Computed values

We ran a learned potential, harmonic, on a structure that the potential relaxed and DFT didn't on magnesium germanium arsenide (MgGeAs$_2$) (I$\bar{4}$2d) and found that its edge ratio ν$_{high}$/ν$_{low}$ of the lowest-lying vibrational band gap predicted by an ML potential (1 for a gapless spectrum) is 1.14, its zero-point vibrational energy (ZPVE) from a machine-learning interatomic potential is 36.3 meV atom⁻¹ and its S$_{vib}$ (298 K, MLIP) is 125.6 J/(mol K).
We ran PBEsol+DMFT on beta-nickel monoaluminide (NiAl) and found that its Sommerfeld coefficient is 1.990 mJ/(mol K²).
We ran r2SCAN on V$_3$C$_2$ (R$\bar{3}$c) and found that its distance to the convex hull is 53 meV atom⁻¹, its E$_{coh}$ is 6.42 eV atom⁻¹, its N(E$_F$) is 0.71 per eV per atom, its unenhanced Sommerfeld coefficient γ is 8.35 mJ/(mol K²) and its density ρ is 5.78 g cm⁻³.
We ran r2SCAN on Ni$_4$Au (I4/m) and found that its distance to the convex hull is 96 meV atom⁻¹, its E$_{coh}$ is 4.31 eV atom⁻¹, its N(E$_F$) is 1.27 per eV per atom, its unenhanced Sommerfeld coefficient γ is 14.95 mJ/(mol K²), its density ρ is 11.97 g cm⁻³ and its formation enthalpy with spin-orbit coupling is 0.080 eV atom⁻¹.
We ran r2SCAN on Mn$_3$Ni$_5$ (Cmmm) and found that its C$_V$,m at 50 K is 27.2 J/(mol K), its C$_V$,m at 100 K is 101.6 J/(mol K), its C$_V$,m at 200 K is 165.6 J/(mol K), its C$_V$,m at 298 K is 183.2 J/(mol K), its C$_V$,m at 600 K is 195.2 J/(mol K) and its C$_V$,m at 1000 K is 197.6 J/(mol K).
When RuZrWN$_2$ (R3m) is calculated with PBEsol+DMFT, the Sommerfeld coefficient is 7.085 mJ/(mol K²).
When glassy Ge$_{29}$Sb$_{12}$Se$_{37}$S$_{22}$ is calculated with r²SCAN+rVV10 (remark: a learned potential made the glass), the lattice vibrational entropy at 300 K is 4.61 k_B per atom and the vibrational zero-point energy is 30.3 meV atom⁻¹.
We ran r²SCAN+rVV10 on CsDyZnTe$_3$ (Cmcm) and found that its 50 K vibrational entropy is 59.4 J/(mol K), its 100 K vibrational entropy is 133.8 J/(mol K), its 200 K vibrational entropy is 227.4 J/(mol K), its 298 K vibrational entropy is 285.6 J/(mol K), its 600 K vibrational entropy is 388.8 J/(mol K) and its 1000 K vibrational entropy is 465.0 J/(mol K).